Calculations on Pm-3m NiAl(110) on Pmn21 Te2SO7(110) with r2SCAN+rVV10 with HSE06 band edges (remark: this method failed a lab check: a barrier's change between two metals on one substrate) yield an Ec − EF at the interface of 2.35 eV and an EF − Ev at the interface of 2.47 eV.
Calculations on Ni5Pt7 (Pmmm) with r2SCAN meta-GGA yield a per-atom electron population of the occupied Ni(3d) states of 8.7, a DOS-weighted average of E − EF over occupied Ni 3d states of -2.20 eV, a per-atom electron population of the occupied Pt(5d) states of 9.0 and a DOS-weighted average of E − EF over occupied Pt 5d states of -3.72 eV.
With HSE06 hybrid DFT, we obtain for CsK2TlCl4 (P2/m) (biaxial ε∥ = +1.5%, (010) plane) a calculated smallest valence-to-conduction band gap at the same k-point of 5.024 eV and a median optical transition energy E_med of 9.985 eV.
Calculations on HoB2C2 (P4/mbm) with r2SCAN meta-GGA yield an E_f of -0.55 eV/atom.
Calculations on Ba2Mg2Sb2O (P6_3/mmc) with HSE06 hybrid DFT yield an optical dielectric constant of 7.74, a refractive index (RI) of 2.78, a birefringence δ of 0.392, a sub-gap reflectivity R of 0.222 and an electronic polarizability of 32.7 Å³ per formula unit.
With r2SCAN meta-GGA, we obtain for Ag6AuIn (P-6m2) an interband imaginary permittivity ε″ at 3 eV of 3.5 and an interband imaginary permittivity ε″ at 5 eV of 4.0.
Calculations on Pd2SnGe (P2_1/m) with r2SCAN meta-GGA yield a Fermi-level density of states g(EF) in the presence of SOC of 0.30 per eV per atom.
Calculations on MnInO3 (P63cm) with r2SCAN+U yield a square root of the c-axis mean-square displacement (MSD) of Mn at 298 K of 0.056 Å, an rms thermal displacement of Mn atoms normal to the c axis at 298 K of 0.074 Å, a square root of the c-axis mean-square displacement (MSD) of In at 298 K of 0.081 Å, an rms thermal displacement of In atoms normal to the c axis at 298 K of 0.061 Å, a square root of the c-axis mean-square displacement (MSD) of O at 298 K of 0.076 Å and an rms thermal displacement of O atoms normal to the c axis at 298 K of 0.078 Å.
With r2SCAN meta-GGA, we obtain for CsCuPTeSe2 (P2_1/c) a mean atomic volume of 31.0 A^3/atom.
With r2SCAN0, we obtain for InGaS2 (Pmn2_1) (uniaxial strain ∥ [010]: -2.4%, transverse dimensions constant) a calculated E_gap of 3.78 eV.
With r2SCAN meta-GGA, we obtain for Sc3N2S (P-3m1) a wavelength of the dip in reflectivity of 510 nm and a R at the reflectance dip of 12 %.
With r2SCAN+rVV10, we obtain for SrLaAsS (R3m) an EFG tensor eigenvalue Vzz for Sr of -0.31 ×10²¹ V/m², a quadrupole asymmetry parameter for strontium of 0.00, a modulus of the strontium nuclear quadrupole coupling e²Qq/h of 2.26 MHz, a highest Sr NQR frequency of 0.376 MHz, an EFG tensor eigenvalue Vzz for La of 2.97 ×10²¹ V/m² and a quadrupole asymmetry parameter for lanthanum of 0.00.